First-principles data

compound  symmetry  case  method  result
FeAl  Pnma  -  PBEsol+DMFT  electronic heat capacity coefficient γ 27.84 mJ/(mol K²)
monoclinic Ti4PdBi  C2/m, no. 12  -  r2SCAN  energy above hull 98 meV/atom; cohesive energy 4.44 eV/atom; states at Fermi level 0.87 per eV per atom; unenhanced Sommerfeld coefficient 12.30 mJ/(mol K²); density 7.91 g/cm³; formation energy with spin-orbit coupling -0.234 eV/atom
tetragonal La8Zn  I4/mmm, no. 139  -  r2SCAN  energy above hull 82 meV/atom; cohesive energy 3.66 eV/atom; states at Fermi level 1.38 per eV per atom; unenhanced Sommerfeld coefficient 29.25 mJ/(mol K²); density 6.43 g/cm³
cubic Pt6CuGa  Fm-3m, no. 225  -  r2SCAN  energy above hull 35 meV/atom; cohesive energy 5.38 eV/atom; states at Fermi level 0.99 per eV per atom; unenhanced Sommerfeld coefficient 18.72 mJ/(mol K²); density 18.41 g/cm³; formation energy with spin-orbit coupling -0.253 eV/atom
orthorhombic YAu7Al5  Imm2, no. 44  -  r2SCAN  energy above hull 40 meV/atom; cohesive energy 4.06 eV/atom; states at Fermi level 0.23 per eV per atom; unenhanced Sommerfeld coefficient 7.2 mJ/(mol K²); density 11.73 g/cm³; formation energy with spin-orbit coupling -0.536 eV/atom
tetragonal BaIr2B2  I4/mmm, no. 139  -  r2SCAN  vibrational entropy (50 K) 17.0 J/(mol K); vibrational entropy (100 K) 50.0 J/(mol K); vibrational entropy (200 K) 101.0 J/(mol K); vibrational entropy (298 K) 139.0 J/(mol K); vibrational entropy (600 K) 217.0 J/(mol K); vibrational entropy (1000 K) 278.0 J/(mol K)
rhombohedral Cr3N2  R-3c, no. 167  -  PBEsol+DMFT  electronic heat capacity coefficient γ 17.565 mJ/(mol K²)
Fe3Si  P63/mmc  (0001) surface, 6.1 Å film  PBEsol+DMFT  electronic heat capacity coefficient γ 59.40 mJ/(mol K²)